r²SCAN predicts that WMo4 (space group C2/m) has a real part ε1 of the complex permittivity for 633 nm light of 4.3 and an imaginary part of the dielectric function at 633 nm of 31.

r²SCAN predicts that Zr5Ru6Sn (space group Immm) has a real part ε1 of the complex permittivity for 633 nm light of 13 and an imaginary part of the dielectric function at 633 nm of 22.

r²SCAN predicts that Fe2Co (space group Cmmm) has a real part ε1 of the complex permittivity for 633 nm light of -2.9 and an imaginary part of the dielectric function at 633 nm of 19.

r²SCAN gives MgHfPd2Cu2Al2 (space group P-4m2) a real part ε1 of the complex permittivity for 633 nm light of -4.9 and an imaginary part of the dielectric function at 633 nm of 16.

r²SCAN gives Ta2Ga5 (space group P4/mbm) a real part ε1 of the complex permittivity for 633 nm light of 3.0 and an imaginary part of the dielectric function at 633 nm of 24.

r²SCAN predicts that Rh2PtSn4 (space group C2/m) has a real part ε1 of the complex permittivity for 633 nm light of -0.92 and an imaginary part of the dielectric function at 633 nm of 21.

r²SCAN predicts that CaLa4Al5 (space group P4/mmm) has a real part ε1 of the complex permittivity for 633 nm light of -2.7 and an imaginary part of the dielectric function at 633 nm of 26.

r²SCAN predicts that Sc2Rh3Au3 (space group Pmmm) has a real part ε1 of the complex permittivity for 633 nm light of 12 and an imaginary part of the dielectric function at 633 nm of 36.

r²SCAN predicts that SrCaSn4 (space group F-43m) has a real part ε1 of the complex permittivity for 633 nm light of -14 and an imaginary part of the dielectric function at 633 nm of 7.7.

r²SCAN gives LaAu2Sn (space group P63/mmc) a real part ε1 of the complex permittivity for 633 nm light of -0.53 and an imaginary part of the dielectric function at 633 nm of 14.

r²SCAN gives Sc2RuPt (space group P4/mmm) a real part ε1 of the complex permittivity for 633 nm light of -4.0 and an imaginary part of the dielectric function at 633 nm of 12.

r2SCAN+rVV10 gives AgIn4SnSe8 (space group R3m) a real part ε1 of the complex permittivity for 633 nm light of 8.9 and an imaginary part of the dielectric function at 633 nm of 2.0.

r²SCAN gives BaNi2Zn (space group Pmma) a real part ε1 of the complex permittivity for 633 nm light of -1.1 and an imaginary part of the dielectric function at 633 nm of 16.

r²SCAN predicts that Ta6Nb5Pt (space group Immm) has a real part ε1 of the complex permittivity for 633 nm light of -7.9 and an imaginary part of the dielectric function at 633 nm of 22.

r²SCAN predicts that Co3Ir (space group Pmm2) has a real part ε1 of the complex permittivity for 633 nm light of -8.8 and an imaginary part of the dielectric function at 633 nm of 37.

r²SCAN gives Sr2MgRh4Sn3 (space group P-4m2) a real part ε1 of the complex permittivity for 633 nm light of -5.4 and an imaginary part of the dielectric function at 633 nm of 15.

r²SCAN predicts that Sr2Pt4Ga3Ge (space group P-4m2) has a real part ε1 of the complex permittivity for 633 nm light of -9.7 and an imaginary part of the dielectric function at 633 nm of 17.

r²SCAN gives Sc2TeSe (space group P63/mmc) a real part ε1 of the complex permittivity for 633 nm light of -4.3 and an imaginary part of the dielectric function at 633 nm of 8.6.

r²SCAN predicts that Ta2Nb3C4 (space group C2/m) has a real part ε1 of the complex permittivity for 633 nm light of 1.3 and an imaginary part of the dielectric function at 633 nm of 23.

r²SCAN predicts that Y3Ni2Si4 (space group C2/m) has a real part ε1 of the complex permittivity for 633 nm light of -0.61 and an imaginary part of the dielectric function at 633 nm of 12.

r²SCAN gives Sc6AsS4 (space group Cmcm) a real part ε1 of the complex permittivity for 633 nm light of -5.4 and an imaginary part of the dielectric function at 633 nm of 9.1.

r²SCAN predicts that BaPd3Ag9 (space group C2/m) has a real part ε1 of the complex permittivity for 633 nm light of -7.0 and an imaginary part of the dielectric function at 633 nm of 10.

r²SCAN predicts that BaAg2Ge2 (space group I4/mmm) has a real part ε1 of the complex permittivity for 633 nm light of 3.1 and an imaginary part of the dielectric function at 633 nm of 11.

r²SCAN predicts that LaPtGe3 (space group P2/m) has a real part ε1 of the complex permittivity for 633 nm light of 4.5 and an imaginary part of the dielectric function at 633 nm of 18.